First-principles data

Ba<sub>5</sub>Mg<sub>4</sub>Zn<sub>4</sub> [I4/m, tetragonal] was studied in DFT-r2SCAN, where its r2SCAN resistivity of a square wire of width 8 nm at 300 K, including any spin-orbit correction equals 99.4 μΩ·cm, its electron transport relaxation time τ<sub>tr</sub> at 300 K (Drude model, r2SCAN, incl. any SOC correction) equals 5.5 fs, its ρ<sub>ph</sub>(77 K) from Ziman's formula (r2SCAN, with any SOC correction) equals 35.03 μΩ·cm, its plasma frequency ω<sub>p</sub> (r²SCAN, with any spin-orbit correction) equals 2.39 eV, its d ln ρ<sub>e</sub>-ph/dT at T = 300 K (r2SCAN, SOC-corrected where applicable) equals 0.341 % per K and its ratio of the largest to the smallest principal resistivity equals 2.83.
Within DFT-r2SCAN, TiCu<sub>4</sub>Si [Cmcm, orthorhombic] (spin-orbit: if heavy) is found to have a r2SCAN resistivity of a square wire of width 8 nm at 300 K, including any spin-orbit correction of 22.8 μΩ·cm.